Formula  Space group  Theory  Remark  Result
ordered Ba0.5Sr0.5Te  P4/mmm  GGA-PBEsol  -  unit-cell volume (4 atoms) 156.5 Å³
TaHf3N  Pm-3m  GGA-PBEsol  -  volume of the conventional unit cell 85.46 Å³; number of atoms in the cell 5
cubic BaSnO3  Pm-3m  SG4  -  unit cell volume (Z = 1) 70.15 Å³; volume per atom 14.03 Å³
C14H12O8S4  P-1  rVV10  doubtful: the cell isn't fully relaxed  unit cell volume (38 atoms) 419.0 Å³; volume per atom 11.03 Å³